derived from the RPA on the spins' coupling (on r²SCAN+U's orbitals) predicts that PbCrO(BO$_{3}$) (Pnma, no. 62) (remark: too small to rank the orders) has a RPA stabilization energy of the lowest antiferro- or ferrimagnetic order over FM of 2 meV per magnetic atom.